Computed values

Task: estimate the HSE06 result for C₆H₉N₇O₃ (space group No. 2).
Answer: calculated direct band gap 3.34 eV and bandgap calculated with spin–orbit coupling (SOC) 3.26 eV